{"compound": "Pna21 BiInO3(110) on I41/amd Mg2NF(001)", "method": "r2SCAN+rVV10", "ideal work of separation [J/m^2]": 1.03, "shortest nearest-neighbor distance across the interface [Å]": 1.97, "interface dipole [eV]": -0.23}